First-principles data

formula  symmetry  theory  result
Ti3PdZn2  Pmmm  r2SCAN meta-GGA  electrons per atom (filled shells, Ti 3d) 3.1; band centre from the Fermi level (filled shells, Ti 3d) -1.52 eV; electrons per atom (filled shells, Pd 4d) 9.2; band centre from the Fermi level (filled shells, Pd 4d) -3.80 eV; electrons per atom (filled shells, Zn 3d) 9.9; band centre from the Fermi level (filled shells, Zn 3d) -7.24 eV
C6H20Cl2N4O4S  C2/c  r²SCAN+rVV10  electrons per atom (filled shells, N 2p) 3.0; band centre from the valence band top (filled shells, N 2p) -5.21 eV; electrons per atom (filled shells, S 3p) 1.2; band centre from the valence band top (filled shells, S 3p) -5.48 eV; electrons per atom (filled shells, Cl 3p) 5.1; band centre from the valence band top (filled shells, Cl 3p) -3.18 eV
Sr(AsF6)2  I-42d  r2SCAN meta-GGA  electrons per atom (filled shells, As 4s) 0.6; band centre from the valence band top (filled shells, As 4s) -8.22 eV; electrons per atom (filled shells, As 4p) 0.9; band centre from the valence band top (filled shells, As 4p) -4.45 eV; electrons per atom (filled shells, F 2p) 5.6; band centre from the valence band top (filled shells, F 2p) -1.64 eV
Ca2Ir4GaP3  P-4m2  r2SCAN meta-GGA  electrons per atom (filled shells, Ir 5d) 8.1; band centre from the Fermi level (filled shells, Ir 5d) -3.50 eV; electrons per atom (filled shells, Ga 4s) 1.2; band centre from the Fermi level (filled shells, Ga 4s) -7.45 eV; electrons per atom (filled shells, Ga 4p) 2.2; band centre from the Fermi level (filled shells, Ga 4p) -4.24 eV
HgS  Pmn2_1  r²SCAN+rVV10  electrons per atom (filled shells, Hg 5d) 9.9; band centre from the valence band top (filled shells, Hg 5d) -6.36 eV; electrons per atom (filled shells, S 3p) 5.0; band centre from the valence band top (filled shells, S 3p) -2.38 eV
anti-ThCr2Si2-type Ho2BiO2  -  r2SCAN meta-GGA  electrons per atom (filled shells, Ho 5d) 1.4; band centre from the Fermi level (filled shells, Ho 5d) -4.69 eV; electrons per atom (filled shells, Bi 6s) 1.8; band centre from the Fermi level (filled shells, Bi 6s) -10.72 eV; electrons per atom (filled shells, Bi 6p) 3.7; band centre from the Fermi level (filled shells, Bi 6p) -2.10 eV
Mg2Au2Ga3  C2/m  r2SCAN meta-GGA  electrons per atom (filled shells, Au 5d) 9.6; band centre from the Fermi level (filled shells, Au 5d) -5.79 eV; electrons per atom (filled shells, Ga 4s) 1.3; band centre from the Fermi level (filled shells, Ga 4s) -6.77 eV; electrons per atom (filled shells, Ga 4p) 2.6; band centre from the Fermi level (filled shells, Ga 4p) -3.88 eV
Ba2NiBiN  P4/mmm  r²SCAN+rVV10  electrons per atom (filled shells, Ba 5p) 6.0; band centre from the Fermi level (filled shells, Ba 5p) -13.86 eV; electrons per atom (filled shells, Ni 3d) 8.6; band centre from the Fermi level (filled shells, Ni 3d) -2.06 eV; electrons per atom (filled shells, Bi 6s) 1.8; band centre from the Fermi level (filled shells, Bi 6s) -10.28 eV
MgAg6Al3  P2_1/m  r2SCAN meta-GGA  electrons per atom (filled shells, Ag 4d) 9.8; band centre from the Fermi level (filled shells, Ag 4d) -5.72 eV; electrons per atom (filled shells, Al 3p) 2.6; band centre from the Fermi level (filled shells, Al 3p) -3.94 eV
Ca8AuP5  I-4  r2SCAN meta-GGA  electrons per atom (filled shells, Au 5d) 9.9; band centre from the valence band top (filled shells, Au 5d) -4.16 eV; electrons per atom (filled shells, P 3p) 4.9; band centre from the valence band top (filled shells, P 3p) -1.16 eV
ScNiPtGa  P-6m2  r2SCAN meta-GGA  electrons per atom (filled shells, Ga 4s) 1.3; band centre from the Fermi level (filled shells, Ga 4s) -7.06 eV; electrons per atom (filled shells, Ga 4p) 2.5; band centre from the Fermi level (filled shells, Ga 4p) -3.49 eV
Ba2Ga3Al6  P-62m  r2SCAN meta-GGA  electrons per atom (filled shells, Ba 5p) 5.9; band centre from the Fermi level (filled shells, Ba 5p) -13.73 eV; electrons per atom (filled shells, Ga 4s) 1.2; band centre from the Fermi level (filled shells, Ga 4s) -6.81 eV; electrons per atom (filled shells, Ga 4p) 2.6; band centre from the Fermi level (filled shells, Ga 4p) -3.08 eV
LaNiAl4Ge2  R-3m  r2SCAN meta-GGA  electrons per atom (filled shells, Al 3p) 2.0; band centre from the Fermi level (filled shells, Al 3p) -3.71 eV; electrons per atom (filled shells, Ge 4s) 1.3; band centre from the Fermi level (filled shells, Ge 4s) -8.58 eV; electrons per atom (filled shells, Ge 4p) 3.1; band centre from the Fermi level (filled shells, Ge 4p) -2.63 eV
Ti3AgN  Cmcm  r2SCAN meta-GGA  electrons per atom (filled shells, Ti 3d) 2.8; band centre from the Fermi level (filled shells, Ti 3d) -1.83 eV; electrons per atom (filled shells, Ag 4d) 9.7; band centre from the Fermi level (filled shells, Ag 4d) -5.45 eV; electrons per atom (filled shells, N 2p) 4.2; band centre from the Fermi level (filled shells, N 2p) -5.35 eV
Hf2MoCu  Fm-3m  r2SCAN meta-GGA  electrons per atom (filled shells, Hf 5d) 3.0; band centre from the Fermi level (filled shells, Hf 5d) -2.15 eV; electrons per atom (filled shells, Mo 4d) 5.6; band centre from the Fermi level (filled shells, Mo 4d) -1.61 eV; electrons per atom (filled shells, Cu 3d) 9.6; band centre from the Fermi level (filled shells, Cu 3d) -3.57 eV
BaBi2F12  P1  r²SCAN+rVV10  electrons per atom (filled shells, Ba 5p) 6.0; band centre from the valence band top (filled shells, Ba 5p) -8.44 eV; electrons per atom (filled shells, Bi 6s) 0.9; band centre from the valence band top (filled shells, Bi 6s) -7.57 eV; electrons per atom (filled shells, Bi 6p) 0.8; band centre from the valence band top (filled shells, Bi 6p) -3.18 eV
C6H12O4  P2/c  r²SCAN+rVV10  electrons per atom (filled shells, C 2p) 2.9; band centre from the valence band top (filled shells, C 2p) -4.01 eV; electrons per atom (filled shells, H 1s) 0.7; band centre from the valence band top (filled shells, H 1s) -4.68 eV; electrons per atom (filled shells, O 2p) 4.2; band centre from the valence band top (filled shells, O 2p) -3.48 eV
Fe2TiIn  P4/mmm  r2SCAN meta-GGA  electrons per atom (filled shells, In 5p) 2.8; band centre from the Fermi level (filled shells, In 5p) -3.28 eV
Mn2HfF8  C2/m  r²SCAN+U  electrons per atom (filled shells, Mn 3d) 5.1; band centre from the valence band top (filled shells, Mn 3d) -1.58 eV; electrons per atom (filled shells, Hf 5d) 1.4; band centre from the valence band top (filled shells, Hf 5d) -5.43 eV; electrons per atom (filled shells, F 2p) 5.6; band centre from the valence band top (filled shells, F 2p) -4.18 eV
CsAl3P6O20  Aea2  r2SCAN meta-GGA  electrons per atom (filled shells, O 2p) 5.1; band centre from the valence band top (filled shells, O 2p) -2.99 eV
Mn2VO6  P42/mnm  r²SCAN+U  electrons per atom (filled shells, Mn 3d) 4.7; band centre from the valence band top (filled shells, Mn 3d) -4.90 eV; electrons per atom (filled shells, V 3d) 2.9; band centre from the valence band top (filled shells, V 3d) -3.59 eV; electrons per atom (filled shells, O 2p) 4.9; band centre from the valence band top (filled shells, O 2p) -3.87 eV
C16H14N2O4Pb  C2/c  r²SCAN+rVV10  electrons per atom (filled shells, N 2p) 3.5; band centre from the valence band top (filled shells, N 2p) -4.81 eV; electrons per atom (filled shells, H 1s) 0.7; band centre from the valence band top (filled shells, H 1s) -5.80 eV; electrons per atom (filled shells, Pb 6s) 1.9; band centre from the valence band top (filled shells, Pb 6s) -5.17 eV
CH10AlFN2O6P2  Cmcm  r²SCAN+rVV10  electrons per atom (filled shells, C 2p) 3.6; band centre from the valence band top (filled shells, C 2p) -3.53 eV; electrons per atom (filled shells, P 3p) 1.2; band centre from the valence band top (filled shells, P 3p) -4.48 eV; electrons per atom (filled shells, O 2p) 5.1; band centre from the valence band top (filled shells, O 2p) -2.16 eV
Mg4GaSn3  Pmm2  r2SCAN meta-GGA  electrons per atom (filled shells, Sn 5p) 3.5; band centre from the Fermi level (filled shells, Sn 5p) -3.09 eV